Simulation summary

In3AsSe6 (P-1), F substituting for Se, site 2i at 0.26 0.95 0.09, in the growth that favours it most by r2SCAN+rVV10 with HSE06 band edges → formation energy in the +1 charge state with the Fermi level at the valence band maximum -0.02 eV, formation energy in the 0 charge state with the Fermi level at the valence band maximum 1.38 eV, formation energy in the -1 charge state with the Fermi level at the valence band maximum 1.94 eV
YSc2Zr2 (P4/mbm) by DFT (r2SCAN) → mean atoms-in-molecules (AIM) basin volume for Y 21.6 Å³, mean atoms-in-molecules (AIM) basin volume for Sc 16.3 Å³, mean atoms-in-molecules (AIM) basin volume for Zr 37.5 Å³
a-C–H (81 at.% C and 19 at.% H, 2.206 g/cm3) by r2SCAN+rVV10 (remark: a learned potential made the glass) → harmonic cV at 500 K 1.40 J/g·K, harmonic cV at 600 K 1.60 J/g·K
1T-HfSe2, Zr substituting for Hf, in the growth that favours it most by r2SCAN+rVV10 with HSE06 band edges → formation energy for EF in the middle of the band gap 0.02 eV